fluorite-type NiSi2(111)/orthorhombic Fe3Al2Si4(010) junction by r²SCAN+rVV10 => work of separation 2.82 J/m², shortest distance across 2.29 Å, contact potential 0.621 eV
monoclinic In15CdO24 (P2/c, No. 13) by r2SCAN => formation energy -1.8 eV per atom